Crystal, Space group, Functional, Lowest zone-center optical phonon frequency (negative if imaginary) [1/cm]
calcium gold germanide (CaAu5Ge2), Immm, DFT-PBEsol, 11.01